{"formula": "crystalline ReTa on amorphous HfO2", "xc": "r2SCAN", "remark": "a learned potential made the glass; this method failed its lab check", "effective work function [eV]": 4.019}
{"formula": "Pt3Sb/zirconia interface", "xc": "r2SCAN", "remark": "a learned potential made the glass; this method failed a lab check: effective work function on HfO₂", "effective work function [eV]": 4.757}
{"formula": "largely disordered Sc3Cd/hafnium oxide interface", "xc": "r2SCAN", "remark": "a learned potential made the glass; this method failed its lab check", "effective work function [eV]": 3.320}
{"formula": "TaTi/silica interface", "xc": "r2SCAN", "remark": "a learned potential made the glass", "effective work function [eV]": 3.906, "work function of the parted electrode [eV]": 3.587}
{"formula": "Ir3Si/zirconia interface", "xc": "r2SCAN", "remark": "a learned potential made the glass; this method failed a lab check: effective work function on HfO₂", "effective work function [eV]": 4.635}
{"formula": "crystalline W3AlC4/alumina interface, interfacial oxygen 2 nm⁻²", "xc": "r2SCAN", "remark": "a learned potential made the glass; this method failed its lab check", "effective work function [eV]": 4.501}
{"formula": "crystalline Ir3W/hafnium oxide interface, interfacial oxygen 7 nm⁻²", "xc": "r2SCAN", "remark": "a learned potential made the glass; this method failed its lab check", "effective work function [eV]": 5.648}
{"formula": "crystalline molybdenum mononitride/hafnium oxide interface, interfacial oxygen 2 nm⁻²", "xc": "r2SCAN", "remark": "a learned potential made the glass; this method failed its lab check", "effective work function [eV]": 4.558}